Calculations on O₆WZnZr (#60) with r2SCANh yield a cell volume V of 412.9 Å³, a number of formula units Z of 4 and a volume per atom of 11.47 Å³.
Calculations on F₈SnV (#44) with r2SCAN+rVV10 yield a cell volume V (20 atoms) of 282.2 Å³.
Calculations on Ni₂S₆Te (#162) with PBEsol yield a cell volume V (Z = 1) of 149.8 Å³.
With vdW-DF-cx, we obtain for Pb4FeSb6S14 (P21/c) (remark: it relaxed far from the starting structure) a cell volume V of 1137 Å³ and a number of atoms in the cell of 50.
With PBEsol, we obtain for HfPtS₂Te₂ (#8) a cell volume V of 566.0 Å³ and a number of atoms in the cell of 24.
With r2SCANh, we obtain for AgCuHgSnTe₄ (#82) a cell volume V of 509.8 Å³ and a number of atoms in the cell of 16.
With PBEsol, we obtain for MoRh₂Si (#123) a cell volume V of 53.51 Å³, a number of formula units Z of 1 and a volume per atom of 13.38 Å³.
Calculations on sodium technetate(VII) (NaTcO₄) (#121) with r²SCAN yield a cell volume V of 177.5 Å³ and a number of formula units Z of 2.
With PBE+D3(BJ), we obtain for Al₂Se₂Te (#166) a cell volume V (hexagonal axes, Z = 3) of 341.3 Å³ and a volume per atom of 22.75 Å³.
With PBEsol, we obtain for CuGaO₆W₂ (#146) a cell volume V (hexagonal axes, Z = 3) of 312.4 Å³ and a volume per atom of 10.41 Å³.
Calculations on B₄Mn₃W₃ (#38) with r²SCAN yield a cell volume V (Z = 2) of 205.2 Å³ and a volume per atom of 10.26 Å³.
With LAK, we obtain for germanium oxide (GeO₂) (#181) a cell volume V (9 atoms) of 149.3 Å³.